Simulation summary

crystal & symmetry & system & method & remark & result \\
\hline
Nb4S3Se5 & P3m1, No. 156 & - & PBEsol+SOC & - & DOS within ~0.4 eV of E_F 0.729 states/eV per atom \\
PZT 75/25 & I4mm, No. 107 & neutral V_Zr, 4b lattice site, (x, y, z) = (0, 0.5, 0.28), Zr-rich chemical potential limit & DFT (r2SCAN) & Another defect let the crystal relax to a form that is 3 meV per atom lower, so the crystal is unstable at 0 K & energy of formation 13.25 eV \\